Simulation summary

Pt2Cu3Au3 (P2/m, No. 10), P2/m-ordered, unlike-pair fraction 53% by LDA (remark: doubtful: it includes the strain energy of another functional's geometry) => ΔE relative to the P2/m ordered structure (67% unlike pairs) 57.53 meV/atom